r²SCAN gives S_Si at the TiSi(010)/Si(110) interface (1.59×10¹⁴ per cm²) (remark: an idealized interface; this method failed its lab check) a shift of the electron barrier (doped less clean) of -0.05 eV.
r²SCAN predicts that Se_Si at the NiSi(212)/Si(001) interface (1.69×10¹⁴ per cm²) (remark: an idealized interface; this method failed its lab check) has a shift of the electron barrier (doped less clean) of -0.27 eV.
HSE06 gives B substituting for Si at the TiN(111)/Si(111) interface (1.95×10¹⁴ per cm²) (remark: a lone dopant may differ; an idealized interface; the same calculation in r2SCAN failed its lab check) a shift of the electron barrier (doped less clean) of 0.26 eV.
HSE06 gives Al in place of Si at the interface of C54-TiSi2(010) on Si(001) (1.35×10¹⁴ per cm²) (remark: an idealized interface; the same calculation in r2SCAN failed its lab check) a shift of the electron barrier (doped less clean) of 0.07 eV.
r²SCAN predicts that Ni substituting for Ti at the C54-TiSi₂(311)/Si(111) interface (0.43×10¹⁴ per cm²) (remark: another sort of site lies lower; an idealized interface; this method failed its lab check) has a shift of the electron barrier (doped less clean) of 0.01 eV.
r²SCAN gives B_Si at the WSi₂(110)/Si(111) interface (1.95×10¹⁴ per cm²) (remark: a lone dopant may differ; an idealized interface; this method failed its lab check) a shift of the electron barrier (doped less clean) of 0.34 eV.
r²SCAN predicts that N_Si at the Ti₅Si₃(0001)/Si(111) interface (1.95×10¹⁴ per cm²) (remark: another sort of site lies lower; a lone dopant may differ; an idealized interface; this method failed its lab check) has a shift of the electron barrier (doped less clean) of -0.08 eV.
r²SCAN predicts that Sn substituting for Ga at the Pt(110)/β-Ga₂O₃(100) interface (1.89×10¹⁴ per cm²) (remark: a lone dopant may differ; an idealized interface; this method failed its lab check on Si and Ge) has a shift of the electron barrier (doped less clean) of -0.17 eV.
HSE06 gives As in place of Si at the interface of Er3Si5(11-21) on Si(001) (1.69×10¹⁴ per cm²) (remark: a coarse k-mesh; a lone dopant may differ; an idealized interface; the same calculation in r2SCAN failed its lab check) a shift of the electron barrier (doped less clean) of -0.06 eV.
HSE06 predicts that substitutional B on the Ge/Si site at the C49-TiSi₂(010)/Si₀.₅Ge₀.₅(001) interface (1.62×10¹⁴ per cm²) (remark: another sort of site lies lower; the Fermi level reaches a band edge; an idealized interface; the same calculation in r2SCAN failed its lab check) has a shift of the electron barrier (doped less clean) of 0.50 eV.